DFT results

With DFT-HSE06, we obtain for interstitial Se in Mg3Te2Se (Cc) a (+1/+2) thermodynamic transition level above the valence band edge of 0.10 eV, a (+1/+2) thermodynamic transition level below the conduction band edge of 3.10 eV, a (0/+1) thermodynamic transition level above the valence band edge of 0.50 eV, a (0/+1) thermodynamic transition level below the conduction band edge of 2.70 eV, a (-2/0) thermodynamic transition level above the valence band edge of 2.40 eV and a (-2/0) thermodynamic transition level below the conduction band edge of 0.81 eV.

Calculations on the Nb_Mo defect in strontium molybdenum oxide Sr3MoO6 (P2_1/c, no. 14) with DD-RSH-CAM yield a (-1/+1) thermodynamic transition level above the valence band edge of 2.12 eV and a (-1/+1) thermodynamic transition level below the conduction band edge of 2.81 eV.

With r2SCAN+rVV10 with HSE06 band edges, we obtain for the V_Bi defect in yttrium bismuth selenide YBiSe3 (P2_1/m, no. 11) a (-1/+1) thermodynamic transition level above the valence band edge of 0.65 eV, a (-1/+1) thermodynamic transition level below the conduction band edge of 1.27 eV, a (-3/-1) thermodynamic transition level above the valence band edge of 0.87 eV and a (-3/-1) thermodynamic transition level below the conduction band edge of 1.05 eV.

Calculations on the V_P defect in chalcopyrite-type ZnSiP2 with DD-RSH-CAM yield a (0/+1) thermodynamic transition level above the valence band edge of 0.95 eV, a (0/+1) thermodynamic transition level below the conduction band edge of 1.08 eV, a (-1/0) thermodynamic transition level above the valence band edge of 1.12 eV and a (-1/0) thermodynamic transition level below the conduction band edge of 0.91 eV.

Calculations on the O_Si defect in Ca3SiO (Imma, no. 74) with DD-RSH-CAM (remark: further charges may be stable) yield a (0/+1) thermodynamic transition level above the valence band edge of 0.21 eV and a (0/+1) thermodynamic transition level below the conduction band edge of 0.29 eV.

With DFT-r2SCAN, we obtain for C_Al-C_Al in corundum (Al2O3) (remark: C_Al–C_Al(-4) may not be converged) a (-4/-2) thermodynamic transition level above the valence band edge of 5.19 eV.

Calculations on Au vacancy in BaAu2O4 (I41/a) with DFT-HSE06 yield a (0/+1) thermodynamic transition level above the valence band edge of 1.30 eV, a (0/+1) thermodynamic transition level below the conduction band edge of 1.80 eV, a (-1/0) thermodynamic transition level above the valence band edge of 1.40 eV, a (-1/0) thermodynamic transition level below the conduction band edge of 1.70 eV, a (-3/-1) thermodynamic transition level above the valence band edge of 2.38 eV and a (-3/-1) thermodynamic transition level below the conduction band edge of 0.72 eV.

Calculations on the Zn_Sr defect in strontium zinc oxide Sr2ZnO3 (Pnma, no. 62) (site 4c at 0.22 0.25 0.95) with r2SCAN with HSE06 band edges yield a (0/+1) thermodynamic transition level above the valence band edge of 0.70 eV, a (0/+1) thermodynamic transition level below the conduction band edge of 3.60 eV, a (-1/0) thermodynamic transition level above the valence band edge of 3.75 eV, a (-1/0) thermodynamic transition level below the conduction band edge of 0.54 eV, a (-2/-1) thermodynamic transition level above the valence band edge of 4.06 eV and a (-2/-1) thermodynamic transition level below the conduction band edge of 0.24 eV.

With DFT-HSE06, we obtain for the Si_Ga defect in bismuth gallium oxide Bi25GaO39 (P1, no. 1) a (-1/+1) thermodynamic transition level above the valence band edge of 3.16 eV and a (-1/+1) thermodynamic transition level below the conduction band edge of 0.26 eV.

With r2SCAN with HSE06 band edges, we obtain for the N_O defect in TlHCO2 (Pnna, no. 52) a (0/+1) thermodynamic transition level above the valence band edge of 0.99 eV, a (0/+1) thermodynamic transition level below the conduction band edge of 3.42 eV, a (-1/0) thermodynamic transition level above the valence band edge of 1.82 eV and a (-1/0) thermodynamic transition level below the conduction band edge of 2.58 eV.

With r2SCAN with HSE06 band edges, we obtain for the In_Cd defect in Cu2CdSnSe3S (Cm, no. 8) a (0/+1) thermodynamic transition level above the valence band edge of 0.73 eV and a (0/+1) thermodynamic transition level below the conduction band edge of 0.01 eV.

With DD-RSH-CAM, we obtain for the Te_O defect in LaAgOTe (P4/nmm, no. 129) (remark: further charges may be stable) a (0/+1) thermodynamic transition level above the valence band edge of 0.35 eV, a (0/+1) thermodynamic transition level below the conduction band edge of 2.35 eV, a (-2/0) thermodynamic transition level above the valence band edge of 2.24 eV and a (-2/0) thermodynamic transition level below the conduction band edge of 0.45 eV.

Calculations on the Na_i defect in a-Sc40O60 (mean over sites) with DFT-HSE06 (remark: this method failed its lab check; a learned potential made the glass; the carrier often lies away from the defect) yield a (0/+1) thermodynamic transition level above the valence band edge of 4.82 eV and a (0/+1) thermodynamic transition level below the conduction band edge of 0.66 eV.

Calculations on the H_i defect in indium aluminum oxide InAlO3 (P6_3/mmc, no. 194) with DFT-HSE06 yield a (-1/+1) thermodynamic transition level above the valence band edge of 3.74 eV and a (-1/+1) thermodynamic transition level below the conduction band edge of 0.31 eV.

Calculations on the N_O defect in AgPO3 (P2_1/c, no. 14) (site 4e at 0.43 0.63 0.29) with DFT-HSE06 (remark: further charges may be stable) yield a (-1/0) thermodynamic transition level above the valence band edge of 0.79 eV and a (-1/0) thermodynamic transition level below the conduction band edge of 3.03 eV.

Calculations on As_Ga-S_As in cubic GaAs with DFT-HSE06 (remark: at or just beyond a band edge in HSE06) yield a (-1/+1) thermodynamic transition level above the valence band edge of 1.41 eV and a (-1/+1) thermodynamic transition level below the conduction band edge of -0.06 eV.

With r2SCAN+rVV10 with HSE06 band edges, we obtain for Sr vacancy in Sr3Si2As4 (C2/c) (site 4e at 0 0.06 0.25) (remark: further charges may be stable) a (0/+1) thermodynamic transition level above the valence band edge of 0.16 eV, a (0/+1) thermodynamic transition level below the conduction band edge of 1.33 eV, a (-2/0) thermodynamic transition level above the valence band edge of 0.30 eV and a (-2/0) thermodynamic transition level below the conduction band edge of 1.19 eV.

Calculations on the Ga_Si defect in Ga4SiO8 (C2/m, no. 12) with r2SCAN with HSE06 band edges (remark: further charges may be stable) yield a (-1/0) thermodynamic transition level above the valence band edge of 1.26 eV and a (-1/0) thermodynamic transition level below the conduction band edge of 3.33 eV.

Calculations on Tb on Ag's site in KAgHfTe2Se (P21/m) with r2SCAN+rVV10 with HSE06 band edges (remark: further charges may be stable; 4f levels left out) yield a (+1/+2) thermodynamic transition level above the valence band edge of 0.29 eV and a (+1/+2) thermodynamic transition level below the conduction band edge of 0.33 eV.

With DFT-HSE06, we obtain for Na vacancy in NaBa4Sb3O12 (Im-3m) (remark: further charges may be stable) a (0/+1) thermodynamic transition level above the valence band edge of 0.07 eV, a (0/+1) thermodynamic transition level below the conduction band edge of 3.51 eV, a (-1/0) thermodynamic transition level above the valence band edge of 0.43 eV and a (-1/0) thermodynamic transition level below the conduction band edge of 3.15 eV.

Calculations on the V_Ag defect in C6H4Ag2N8 (Pna2_1, no. 33) (site 4a at 0.15 0.79 0.39) with DFT-HSE06 (remark: further charges may be stable) yield a (-1/0) thermodynamic transition level above the valence band edge of 0.78 eV and a (-1/0) thermodynamic transition level below the conduction band edge of 2.07 eV.

Calculations on the Li_Mg defect in magnesium tantalum oxide MgTa2O6 (Pbcn, no. 60) with DD-RSH-CAM (remark: further charges may be stable) yield a (-1/0) thermodynamic transition level above the valence band edge of 1.86 eV and a (-1/0) thermodynamic transition level below the conduction band edge of 5.27 eV.

With r2SCAN with HSE06 band edges, we obtain for an erbium-for-germanium substitution in Ge2 N2 O1 (Cmc2_1, no. 36) (remark: further charges may be stable; 4f levels left out) a (-1/0) thermodynamic transition level above the valence band edge of 1.43 eV and a (-1/0) thermodynamic transition level below the conduction band edge of 3.00 eV.

With DD-RSH-CAM, we obtain for the N_O defect in barium calcium palladium oxide Ba2CaPd3O6 (Fmmm, no. 69) (site 16m at 0 0.12 0.19) a (-1/0) thermodynamic transition level above the valence band edge of 2.26 eV and a (-1/0) thermodynamic transition level below the conduction band edge of 1.83 eV.